Computed values

With HSE06, we obtain for In on Hf's site next to Mg on Hf's site in monoclinic HfO2 (P21/c) (remark: the host may rearrange around In_Hf–Mg_Hf(0)) a transition level above valence band (0/-1) of 1.00 eV and a transition level below conduction band (0/-1) of 4.69 eV.